Compound; Space group; Theory; Remark; Result
Tb2Zr2O7; Fd-3m; HSE06; -; cell volume (88 atoms) 1155 Å³
Y3Zr3AuBi2; P-62m; r2SCAN; -; cell volume (Z = 1) 235.7 Å³
monoclinic AuSbTe; C2/c; PBEsol; doubtful: it relaxed to a cell whose proportions differ from the given one's by over 8%; "unit cell volume 621.9 Å³; number of formula units Z 8"
orthorhombic HfSi2O6; C222; r²SCAN+SOC; -; unit cell volume (18 atoms) 302.9 Å³
trigonal Y3PSe2; P-3m1; r2SCAN; -; unit cell volume (Z = 1) 141.5 Å³
cubic MnIr3; Pm-3m; PBEsol; -; "unit cell volume (4 atoms) 53.81 Å³; volume per atom 13.45 Å³"
hexagonal Ca3PdGa3Ge2; P-62m; r2SCAN; -; "unit cell volume (Z = 1) 182.2 Å³; volume per atom 20.24 Å³"
hexagonal InTa7O19; P-6c2; r²SCAN+rVV10; -; volume of the conventional unit cell (Z = 2) 659.3 Å³
orthorhombic Ca2InN; Cmcm; WC; -; "volume of the unit cell 343.2 Å³; number of atoms in the cell 16"
trigonal BaSnCO; P3m1; PBE; -; cell volume V (4 atoms) 87.92 Å³
monoclinic Ca2Rh2As; C2/c; r2SCAN; -; "unit cell volume 406.4 Å³; number of atoms in the cell 20; volume per atom 20.32 Å³"
Li2CdSiSe4; Pmn21; r²SCAN+rVV10; -; cell volume (16 atoms) 378.7 Å³